* orthorhombic BeSiN2, temp. 600 K: r²SCAN lattice heat conductivity 53 W/(m·K), lattice thermal conductivity κ_pure of isotopically pure material 53 W/(m·K), lattice contribution to the thermal conductivity with 100 nm grains 33 W/(m·K), thermal diffusivity α (lattice only) 13 mm²/s, C_V per unit volume 4.07 MJ/(m³ K), mode-heat-capacity-weighted average anharmonic linewidth as a percentage of frequency 0.49
* amorphous LaAlO3, Nb on Al's site, mean over sites: HSE06 (remark: this method missed its lab check; a learned potential made the glass) vertical trap level above the valence band edge for q = +2 → +1 4.85 eV, E_CBM − ε_vert(+2→+1) 0.41 eV, vertical trap level above the valence band edge for q = +1 → +2 2.00 eV, E_CBM − ε_vert(+1→+2) 3.27 eV, vertical trap level above the valence band edge for q = 0 → +1 2.80 eV, E_CBM − ε_vert(0→+1) 2.46 eV
* Y2CoZn3 (space group Cm): r²SCAN shear modulus μ 31.1 GPa, Young's modulus 81.3 GPa, lateral contraction ratio ν 0.31, density 6.27 g/cm3, bulk modulus −V(∂P/∂V) 70.1 GPa, Ranganathan–Ostoja-Starzewski anisotropy index 0.19
* Ba2MnSi2O7 (space group P-42_1m): r²SCAN+U Mn NQCC (absolute value) 47.3 MHz, Mn NQR frequency ν_NQR (highest line) 14.2 MHz, principal EFG component V_zz at the Si site 3.38 ×10²¹ V/m², asymmetry parameter of the electric field gradient at Si 0.75
* Mg6Pt2In (space group Immm): r²SCAN D(E_F) 0.40 per eV per atom
* ordered Cd0.4Zn0.6S0.4Se0.6 (space group R3m), (11-20)-oriented surface, film thickness 8.0 Å: BEEF-vdW surface ionization energy 6.07 eV
* VCo7 (space group P-6m2), substitutional Pt on the Co site (site 2 of 3), 1/21 substitution: r²SCAN (remark: doubtful) a-axis lattice constant 5.034 Å, length of lattice vector c 4.052 Å, average bond length at the dopant site (12 nearest neighbors) 2.552 Å, change in average atomic volume 2.345 %
* Na3Cu2SbO6 (space group C2/m): r²SCAN+U average Bader volume of Na 7.8 Å3, average Bader volume of Cu 9.9 Å3, average Bader volume of Sb 9.1 Å3, average Bader volume of O 13.7 Å3